When RbNaO$_8$I$_2$ (R-3m) is calculated with revPBE+D3(BJ), the unit cell volume (hexagonal axes, 36 atoms) is 652.9 Å³.